Calculated properties

Cl interstitial at the Al(001)/Si(001) interface, 1.69×10¹⁴ cm⁻² | HSE06 (remark: the contact is strongly strained; a lone dopant may differ; an idealized interface; the same calculation in r2SCAN failed its lab check) | E(impurity in Al) − E(impurity in Si) -1.32 eV